crystal & space group & functional & result \\
\hline
intermetallic La8CoRh5 & I-4 & r2SCAN & average La Bader charge 1.20 e; average Co Bader charge -1.44 e; average Rh Bader charge -1.62 e \\
NaAgZn2F6 (sodium silver zinc fluoride) & C2/c & r2SCAN & average Na Bader charge 0.90 e; average Ag Bader charge 0.80 e; average Zn Bader charge 1.49 e; average F Bader charge -0.78 e \\